At the MACE-MPA-0 (machine-learned potential) level, HfSnTe4 [P3m1] (1 + 1 superlattice) (remark: doubtful: it relaxed to a cell whose proportions differ from the given one's by over 8%) shows a formation energy of -0.49 eV per atom.
According to r²SCAN+D3(BJ)-ATM, C₁₀H₈N₃O₆V [C2] has a formation energy of -0.62 eV per atom.
At the r²SCAN+rVV10 level, Sm₂LiRbS₄ [Cmcm] shows a formation energy of -2.13 eV per atom.
According to PET-MAD-S 1.6 (machine-learned potential), Mo₃Nb₂Ti [Cmm2] has a formation energy of -0.03 eV per atom.
According to DFT (r2SCAN), CrRu3 [Pmm2] has a formation energy of 0.05 eV per atom.
At the DFT (r2SCAN) level, Tl₂MgSc [P4/mmm] shows a formation energy of -0.24 eV per atom.
At the DFT (r2SCAN) level, CuV₇K₄As₈ [C2] shows a formation energy of -0.56 eV per atom.
According to DFT (LDA), ScRhPb [Pnma] (remark: doubtful: it includes the strain energy of another functional's geometry) has a formation energy of -0.51 eV per atom.